{"compound": "MgHfN2", "space_group": "P3m1", "method": "DFT (r2SCAN)", "cell volume V (Z = 1) [Å³]": 49.69}
{"compound": "K4V7SbO20", "space_group": "Pc", "method": "r2SCAN+U", "unit-cell volume (Z = 2) [Å³]": 960.6}
{"compound": "EuSO4 (europous sulfate)", "space_group": "P4/n", "method": "r2SCAN+rVV10", "cell volume V [Å³]": 148.6, "number of atoms in the cell": 12, "volume per atom [Å³]": 12.38}
{"compound": "NbTe4 (niobium tetratelluride)", "space_group": "P4/mcc", "method": "DFT-LDA", "unit cell volume [Å³]": 275.7, "number of atoms in the cell": 10}
{"compound": "Sn2GeZnS4", "space_group": "Pm", "method": "rVV10", "cell volume V [Å³]": 197.0, "number of formula units Z": 1, "volume per atom [Å³]": 24.63}
{"compound": "RbZn2BO3Br2", "space_group": "R32", "method": "DFT (r2SCAN)", "unit cell volume (hexagonal axes, 27 atoms) [Å³]": 634.8, "volume per atom [Å³]": 23.51}
{"compound": "Zn3S2Se", "space_group": "P3m1", "method": "DFT (PBEsol)", "cell volume [Å³]": 243.4, "number of formula units Z": 2}
{"compound": "CuGe12Si16P3", "space_group": "P1", "method": "DFT (r2SCAN)", "conventional cell volume [Å³]": 661.8, "number of atoms in the cell": 32, "volume per atom [Å³]": 20.68}
{"compound": "calciotantite (CaTa4O11)", "method": "BLYP", "cell volume [Å³]": 432.6, "number of atoms in the cell": 32, "volume per atom [Å³]": 13.52}
{"compound": "Au5Ag", "space_group": "Cmmm", "method": "DFT (r2SCAN)", "unit cell volume (Z = 2) [Å³]": 209.7}
{"compound": "perovskite potassium cobalt trifluoride", "space_group": "Pm-3m", "method": "r2SCAN0", "unit cell volume (5 atoms) [Å³]": 66.00}
{"compound": "HfTi3Zn2", "space_group": "P4mm", "method": "DFT (r2SCAN)", "unit cell volume [Å³]": 101.6, "number of formula units Z": 1}